DFT results

Within r2SCAN, harmonic, at constant volume, tetrarooseveltite (bismuth arsenate) (BiAsO4) is found to have a molar heat capacity at constant volume at 298 K (harmonic, r²SCAN) of 113.4 J/(mol K). When BiAsO4 (phase not stated) is measured, the heat capacity is 121.12 J/(mol K) (298.15 K).
a (010)-oriented V$_{3}$B$_{4}$ surface in Immm (d$_{slab}$ = 4.5 Å) was studied in PBEsol+DMFT, where its γ equals 19.845 mJ/(mol K²).
In$_{2}$CaP$_{2}$ in R-3m was studied in r2SCAN+rVV10, where its phonon contribution to the entropy (T = 50 K) equals 18.5 J/(mol K), its phonon contribution to the entropy (T = 100 K) equals 55.5 J/(mol K), its phonon contribution to the entropy (T = 200 K) equals 118.5 J/(mol K), its phonon contribution to the entropy (T = 298 K) equals 163.0 J/(mol K), its phonon contribution to the entropy (T = 600 K) equals 246.5 J/(mol K) and its phonon contribution to the entropy (T = 1000 K) equals 309.5 J/(mol K).
Ga$_{3}$InIr$_{4}$La$_{2}$ in P-4m2 was studied in r²SCAN, where its distance to the convex hull equals 25 meV atom⁻¹, its E$_{coh}$ per atom equals 5.48 eV atom⁻¹, its density of states at the Fermi level equals 0.39 per eV per atom, its bare Sommerfeld coefficient equals 9.3 mJ/(mol K²), its crystallographic density D$_{x}$ equals 11.58 g/cm^3 and its formation energy with SOC equals -0.736 eV atom⁻¹.
Within PBEsol+DMFT, NiPt3Ag5 in Imm2 is found to have a γ of 17.613 mJ/(mol K²).
Within r2SCAN, harmonic, at constant volume, YHf3N4 in Cmmm is found to have a molar heat capacity at constant volume at 298 K (harmonic, r²SCAN) of 160.0 J/(mol K).
CsCl-type thulium antimonide (TmSb) was studied in r2SCAN+rVV10 (remark: 4f levels left out), where its distance to the convex hull equals 444 meV atom⁻¹, its density of states at the Fermi level equals 0.45 per eV per atom, its bare Sommerfeld coefficient equals 2.14 mJ/(mol K²), its crystallographic density D$_{x}$ equals 9.33 g/cm^3 and its formation energy with SOC equals -0.885 eV atom⁻¹.
Fe$_{3}$Nb$_{2}$Ge in R-3m was studied in r²SCAN, where its distance to the convex hull equals 29 meV atom⁻¹, its E$_{coh}$ per atom equals 5.35 eV atom⁻¹, its density of states at the Fermi level equals 1.02 per eV per atom, its bare Sommerfeld coefficient equals 14.40 mJ/(mol K²) and its crystallographic density D$_{x}$ equals 8.47 g/cm^3.
PtIr$_{5}$Sc$_{6}$ in Cmmm was studied in r²SCAN, where its distance to the convex hull equals 15 meV atom⁻¹, its E$_{coh}$ per atom equals 6.60 eV atom⁻¹, its density of states at the Fermi level equals 0.35 per eV per atom, its bare Sommerfeld coefficient equals 9.8 mJ/(mol K²), its crystallographic density D$_{x}$ equals 11.77 g/cm^3 and its formation energy with SOC equals -1.119 eV atom⁻¹.
Within r²SCAN, Sn$_{6}$Au$_{3}$Ni in P2$_{1}$/c is found to have a distance to the convex hull of 62 meV atom⁻¹, an E$_{coh}$ per atom of 3.52 eV atom⁻¹, a density of states at the Fermi level of 0.39 per eV per atom, a bare Sommerfeld coefficient of 9.3 mJ/(mol K²), a crystallographic density D$_{x}$ of 10.09 g/cm^3 and a formation energy with SOC of -0.078 eV atom⁻¹.
Within r²SCAN, Pt$_{2}$UGe$_{2}$ in P4/nmm is found to have a distance to the convex hull of 12 meV atom⁻¹, an E$_{coh}$ per atom of 5.67 eV atom⁻¹, a density of states at the Fermi level of 0.45 per eV per atom, a bare Sommerfeld coefficient of 5.35 mJ/(mol K²), a crystallographic density D$_{x}$ of 13.68 g/cm^3 and a formation energy with SOC of -0.726 eV atom⁻¹. In experiments on it, the Sommerfeld coefficient is 14 mJ/(mol K²) (CaBe2Ge2 type, low-temperature C/T, below 2 K or extrapolated to 0 K).
WTi in Amm2 was studied in r²SCAN, where its distance to the convex hull equals 45 meV atom⁻¹, its E$_{coh}$ per atom equals 6.33 eV atom⁻¹, its density of states at the Fermi level equals 0.96 per eV per atom, its bare Sommerfeld coefficient equals 4.52 mJ/(mol K²), its crystallographic density D$_{x}$ equals 11.97 g/cm^3 and its formation energy with SOC equals 0.001 eV atom⁻¹.
Within r²SCAN, PuBeCeN$_{3}$ in P2$_{1}$/m is found to have a distance to the convex hull of 66 meV atom⁻¹, an E$_{coh}$ per atom of 5.64 eV atom⁻¹, a density of states at the Fermi level of 0.77 per eV per atom, a bare Sommerfeld coefficient of 10.92 mJ/(mol K²), a crystallographic density D$_{x}$ of 8.81 g/cm^3 and a formation energy with SOC of -1.429 eV atom⁻¹.
Within r²SCAN, Zn$_{5}$CuNi$_{4}$ in P4/mmm is found to have a distance to the convex hull of 3 meV atom⁻¹, an E$_{coh}$ per atom of 3.21 eV atom⁻¹, a density of states at the Fermi level of 0.32 per eV per atom, a bare Sommerfeld coefficient of 7.6 mJ/(mol K²) and a crystallographic density D$_{x}$ of 8.84 g/cm^3.
Within PET-OMAD-S (machine-learned potential), TaAg$_{3}$Se$_{2}$Te$_{2}$ in Cmm2 is found to have a lowest ω$_{opt}$(Γ) (< 0 if imaginary) of 36.85 cm⁻¹, a direction-averaged CLTE at 300 K of 16.71 ×10⁻⁶ K⁻¹, a Grüneisen parameter at 300 K of 0.859, an isobaric heat capacity C$_{p}$ at T = 300 K of 194.88 J/(mol K) and a S_298.15 of 346.24 J/(mol K).
Al$_{2}$Pd$_{4}$TiHf in P-6m2 was studied in PBEsol+DMFT, where its γ equals 18.432 mJ/(mol K²).
Within r2SCAN+rVV10, melt-quenched amorphous Ga–Ge–Se (7 at.% Ga, 35 at.% Ge and 58 at.% Se) (remark: a learned potential made the glass) is found to have a phonon contribution to the entropy at 300 K of 4.75 k_B per atom and a zero point energy E$_{ZP}$ of 27.4 meV atom⁻¹.
Within PBEsol+DMFT, the (110) surface of Pt4Ni5 in C2/m (6.7 Å film) is found to have a γ of 109.08 mJ/(mol K²).
Ni6AsTe2 in I4mm was studied in r²SCAN, where its distance to the convex hull equals 53 meV atom⁻¹, its E$_{coh}$ per atom equals 4.05 eV atom⁻¹, its density of states at the Fermi level equals 0.60 per eV per atom, its bare Sommerfeld coefficient equals 12.78 mJ/(mol K²), its crystallographic density D$_{x}$ equals 8.67 g/cm^3 and its formation energy with SOC equals -0.117 eV atom⁻¹.
Within r2SCAN+U, V$_{2}$NaCl$_{6}$ in C2/m is found to have a distance to the convex hull of 0.0 meV atom⁻¹, a density of states at the Fermi level of 0.31 per eV per atom, a bare Sommerfeld coefficient of 6.66 mJ/(mol K²) and a crystallographic density D$_{x}$ of 2.68 g/cm^3.
PdSrLiP$_{2}$ in I-4m2 was studied in r²SCAN, where its distance to the convex hull equals 0.0 meV atom⁻¹, its E$_{coh}$ per atom equals 3.84 eV atom⁻¹, its density of states at the Fermi level equals 0.23 per eV per atom, its bare Sommerfeld coefficient equals 2.70 mJ/(mol K²) and its crystallographic density D$_{x}$ equals 4.97 g/cm^3.
melt-quenched amorphous tin gallium indium oxide (Sn$_{0.71}$Ga$_{0.15}$In$_{0.14}$O$_{1.855}$) was studied in r2SCAN+rVV10 (remark: a learned potential made the glass), where its phonon contribution to the entropy at 300 K equals 2.37 k_B per atom and its zero point energy E$_{ZP}$ equals 68.3 meV atom⁻¹.
Within a learned potential, harmonic, on a structure that the potential relaxed and DFT didn't, niccolite (nickel arsenide) (NiAs) (element: Ni) is found to have an upper-to-lower edge frequency ratio of the lowest phonon band gap (machine-learning potential, 1 if no gap) of 1, a zero-point energy from a machine-learned potential of 32.5 meV atom⁻¹, a harmonic lattice entropy at 298 K from ML force field phonons of 64.2 J/(mol K), a nickel phonon band centre from a machine-learned interatomic potential of 180 cm⁻¹ and a MLIP-predicted per-axis RMS thermal displacement of Ni atoms at 298 K of 0.087 Å. In experiments on it, the standard entropy is 45.38 J/(mol K) (single crystal, 298.15 K).
Within r²SCAN, SmRbO$_{2}$ in R-3m is found to have a constant-volume heat capacity at 50 K of 25.2 J/(mol K), a constant-volume heat capacity at 100 K of 50.4 J/(mol K), a constant-volume heat capacity at 200 K of 78.0 J/(mol K), a constant-volume heat capacity at 298 K of 88.4 J/(mol K), a constant-volume heat capacity at 600 K of 96.8 J/(mol K) and a constant-volume heat capacity at 1000 K of 98.8 J/(mol K).
Within r²SCAN, Ir$_{3}$Fe in Pm-3m is found to have a phonon contribution to the entropy (T = 50 K) of 12.8 J/(mol K), a phonon contribution to the entropy (T = 100 K) of 48.0 J/(mol K), a phonon contribution to the entropy (T = 200 K) of 104.4 J/(mol K), a phonon contribution to the entropy (T = 298 K) of 141.6 J/(mol K), a phonon contribution to the entropy (T = 600 K) of 209.6 J/(mol K) and a phonon contribution to the entropy (T = 1000 K) of 260.4 J/(mol K).
SnGa$_{2}$Ti$_{5}$ in I4/mcm was studied in r²SCAN, where its distance to the convex hull equals 42 meV atom⁻¹, its E$_{coh}$ per atom equals 4.49 eV atom⁻¹, its density of states at the Fermi level equals 0.66 per eV per atom, its bare Sommerfeld coefficient equals 12.56 mJ/(mol K²), its crystallographic density D$_{x}$ equals 5.91 g/cm^3 and its formation energy with SOC equals -0.441 eV atom⁻¹.
AuCu$_{3}$La$_{4}$ in Pmm2 was studied in r²SCAN, where its distance to the convex hull equals 22 meV atom⁻¹, its E$_{coh}$ per atom equals 4.18 eV atom⁻¹, its density of states at the Fermi level equals 0.74 per eV per atom, its bare Sommerfeld coefficient equals 13.92 mJ/(mol K²), its crystallographic density D$_{x}$ equals 7.58 g/cm^3 and its formation energy with SOC equals -0.339 eV atom⁻¹.
Within r²SCAN, Er2Pt in Pnma (remark: 4f levels left out) is found to have a distance to the convex hull of 0.0 meV atom⁻¹, a density of states at the Fermi level of 0.83 per eV per atom, a bare Sommerfeld coefficient of 5.91 mJ/(mol K²), a crystallographic density D$_{x}$ of 12.25 g/cm^3 and a formation energy with SOC of -1.078 eV atom⁻¹.
Ni$_{21}$Yb$_{2}$B$_{6}$ in Fm-3m was studied in r²SCAN, where its distance to the convex hull equals 16 meV atom⁻¹, its E$_{coh}$ per atom equals 5.07 eV atom⁻¹, its density of states at the Fermi level equals 0.84 per eV per atom, its bare Sommerfeld coefficient equals 57.7 mJ/(mol K²), its crystallographic density D$_{x}$ equals 9.28 g/cm^3 and its formation energy with SOC equals -0.287 eV atom⁻¹.
a (100)-oriented GaCoGe surface in P4/nmm (d$_{slab}$ = 11.8 Å) was studied in PBEsol+DMFT, where its γ equals 4.968 mJ/(mol K²).
Within r²SCAN, PtScP in Pnma is found to have a constant-volume heat capacity at 50 K of 20.1 J/(mol K), a constant-volume heat capacity at 100 K of 40.5 J/(mol K), a constant-volume heat capacity at 200 K of 61.2 J/(mol K), a constant-volume heat capacity at 298 K of 68.1 J/(mol K), a constant-volume heat capacity at 600 K of 72.9 J/(mol K) and a constant-volume heat capacity at 1000 K of 74.1 J/(mol K).
MgNi$_{2}$IrB in P4/mmm was studied in PBEsol+DMFT, where its γ equals 1.580 mJ/(mol K²).